Computed values

the Wannier-Mott model (on r²SCAN's masses and permittivity) predicts that Ag2CdSiSeS3 (Cm) has an excitonic binding energy E_B from the Mott–Wannier model of 0.051 eV and an a_exc (Wannier-Mott) of 23.1 Å. the Wannier-Mott model (on r²SCAN's masses and permittivity) predicts that orthorhombic SiAs2 has an excitonic binding energy E_B from the Mott–Wannier model of 0.033 eV and an a_exc (Wannier-Mott) of 21.1 Å.